Compound; Space group; Method; Result
Zn2HgBeTe2Se2; P1; GGA-PBEsol; "unit cell volume 198.9 Å³; number of formula units Z 1"
UNI; P4/nmm; r2SCAN+D3(BJ); unit cell volume (6 atoms) 144.4 Å³